First-principles data

According to r²SCAN, TiRhSi2 in Pnma has a ħω_p of 2.58 eV, a root-mean-square Fermi velocity of 2.77 ×10⁵ m/s, a bulk resistivity × electron mean free path of 21.8 ×10⁻¹⁶ Ω m², a plasma frequency along the direction where it is lowest of 1.57 eV, a Drude plasma energy (maximum over directions) of 3.68 eV and a ρ0λ along the best axis of 11.2 ×10⁻¹⁶ Ω m².
According to r²SCAN, Cr2Ni3Pt3 in Pmmm has an average net Bader charge per Cr atom of 1.05 e, an average net Bader charge per Ni atom of 0.07 e and an average net Bader charge per Pt atom of -0.77 e.
According to r²SCAN+rVV10 shifted to the HSE06 gap, Er7FeI12 in R-3 (remark: 4f levels left out) has a calculated absorption edge offset above Eg of 0.07 eV, a direct-transition absorption onset at α = 10 × 10⁴ cm⁻¹ of 2.21 eV, an absorption coefficient at 589 nm from direct transitions of 4.8 per μm and an ideal solar cell efficiency for a 0.5 μm thick absorber with direct absorption only of 14.0 %.
According to r²SCAN+rVV10, LaAgSnTe₃ in P2₁/m, #11 has an Ag–Ag nearest-neighbor distance of 2.85 Å, a shortest Ag–Te distance of 2.87 Å, a shortest Sn–Te distance of 3.03 Å and a shortest La–Te distance of 3.28 Å.
At the r²SCAN+rVV10 level, C₆H₁₆F₂N₄O₂ in P1, #1 shows a mh at 10° to [100] of 26 m_e.
At the r²SCAN level, HfPtAl in P6̄2m, #189 shows an enthalpy of formation of -1.12 eV/atom.
At the r²SCAN level, Fe₅Co in P3̄m1, #164 shows a R at λ = 450 nm of 50 %, a R at λ = 550 nm of 54 %, a R at λ = 633 nm of 57 % and a R at λ = 650 nm of 57 %.
According to r²SCAN, Cu₅Sn₂S₇ in C2, #5 has a mean Cu Bader volume of 13.6 Å³, a mean Sn Bader volume of 18.7 Å³ and a mean S Bader volume of 24.0 Å³.
According to r²SCAN with HSE06 band edges, a U self-interstitial in UO₂Cl₂ in Pnma, #62 (μi fixed by the host's decomposition phases) (remark: further charges may be stable) has a defect formation energy of the +4 charge state for EF at the valence band edge of -3.12 eV.
At the r²SCAN+U and HSE06 level, orthorhombic FeGaO₃ shows a static dielectric constant κ of 17.1.
According to r²SCAN, MgPt in P4/mmm, #123 has a Pt 5d contribution to N(EF) in states per eV per Pt atom of 0.22.
According to r²SCAN, Pd6Cu5Sn in Cmmm has a resistivity–mean free path product along the worst axis of 19.6 ×10⁻¹⁶ Ω m².
According to r²SCAN+rVV10, amorphous C63B20N17 at 2.877 g/cm³ (remark: a learned potential made the glass) has a harmonic heat capacity at 500 K of 1.28 J/(g K) and a harmonic heat capacity at 600 K of 1.45 J/(g K).
According to r²SCAN, La2PdIn in P4/mmm has a R at λ = 450 nm of 52 %, a R at λ = 550 nm of 55 %, a R at λ = 633 nm of 58 % and a R at λ = 650 nm of 57 %.
At the r²SCAN level, CaMg₂Co in Cmcm, #63 shows a V/N of 21.5 A^3/atom.
According to r²SCAN, DyAsSe in Pnma, #62 (temperature: 600 K) has a 100 × F_cubic/F_harmonic at classical thermal displacements of 24, a percentage of the inverse lifetime of heat-carrying phonons due to four-phonon collisions of 14 and a percentage of lattice thermal conductivity from wave-like tunnelling of 6.
According to r²SCAN, KHC3O2 in P21/c has an average on-site force constant of K of 41 N/m, an average on-site force constant of H of 219 N/m, an average on-site force constant of C of 777 N/m and an average on-site force constant of O of 394 N/m.
At the HSE06 level, substitutional H on the O site in cubic Sc₂O₃ shows a 300 K emission peak width (FWHM) for capture of a VBM hole by the 0 charge state of 0.65 eV.
At the HSE06 + SOC level, conduction electrons in tugtupite (Na₄BeAlSi₄O₁₂Cl) shows a thermopower S with 1e+18 carriers/cm³ at 900 K of -550 μV/K, a thermopower S with 1e+19 carriers/cm³ at 900 K of -353 μV/K and a thermopower S with 1e+20 carriers/cm³ at 900 K of -168 μV/K.
At the r²SCAN level, Cu2Ag2Zn3 in C2/m shows a R at λ = 450 nm of 55 %, a R at λ = 550 nm of 68 %, a R at λ = 633 nm of 84 % and a R at λ = 650 nm of 86 %.
According to r²SCAN+U, orthorhombic perovskite CaCoO3 in Pnma has a net magnetic moment μ of 0.00 μB/atom.
At the r²SCAN+D4 level, NbTe₂ in R3̄c, #167 shows a largest local moment of 0.47 μ_B, a magnetic polarization J of 0.00 T, an abs((N_↑ − N_↓)/(N_↑ + N_↓)) at EF of 0.00 % and a min(E_non-FM) − EFM of -14 meV per magnetic atom.
According to r²SCAN with HSE06 band edges, a H interstitial in Ba₄Hf₃O₁₀ in I4/mmm, #139 (under the most favorable growth conditions for the defect) has a defect formation energy of the +1 charge state for EF at the valence band edge of -1.62 eV and a defect formation energy of the -1 charge state for EF at the valence band edge of 4.88 eV.
At the PBEsol level, the (10-10) surface of Pb3CdS2Se2 in R-3m (3.6 Å film) shows a specific surface energy of 0.44 J m⁻².
According to MACE-MPA-0 (machine-learned potential), Hf₃MoC₄ in Cmmm, #65 has a lowest ω_opt(Γ) (< 0 if imaginary) of 80.21 cm-1.
According to r²SCAN+rVV10, Rb₄Ce₃SmS₈ in R3̄m, #166 has a conduction-band effective mass parallel to the ab plane of 1.1 m_e and an electron mass parallel to the c-axis of 1.0 m_e.
According to r²SCAN, Na2CdCl4 in Pbam has a root-mean-square displacement of chlorine atoms along a at 298 K of 0.136 Å, an rms displacement of Cl along the b axis at 298 K of 0.146 Å and a r.m.s. amplitude of thermal vibration of Cl along the c-axis at T = 298 K of 0.136 Å.
According to HSE06, an O vacancy in Ca₂ZrTiSi₂O₁₀ in P1̄, #2 (on the 2i (0.27, 0.39, 0.11) site) (remark: further charges may be stable) has a transition level ε(2+/1+) measured from the VBM of 3.99 eV, a transition level ε(2+/1+) measured down from the CBM of 1.02 eV, a transition level ε(1+/0) measured from the VBM of 4.08 eV and a donor ionization energy (1+/0) of 0.94 eV.
At the optPBE-vdW level, CdSnO3 in Pnma (remark: doubtful: it includes the strain energy of another functional's geometry) shows an enthalpy of formation of -1.57 eV/atom.
According to r²SCAN, RuRhIn₂ in P4/mmm, #123 has a Re(ε) at 633 nm of 0.12 and an ε″(633 nm) of 16.
At the r²SCAN+rVV10 level, smirnite (Bi₂O₂(TeO₃)) shows a dν/dP of the highest-wavenumber mode of 2.6 cm-1/GPa, a Gruneisen parameter of the highest phonon mode of 0.18, a smallest Gruneisen parameter of phonon modes at 50 cm-1 and above of -0.4 and a B of 54 GPa.
At the r²SCAN level, Y₆Ag₅Bi in Immm, #71 shows a shear modulus μ of 25.1 GPa, a Young's modulus of 67.1 GPa, a Poisson ratio (ν) of 0.34, a mass density of 7.17 g/cm^3, an incompressibility K of 68.7 GPa and an elastic anisotropy index Aᵁ of 0.24.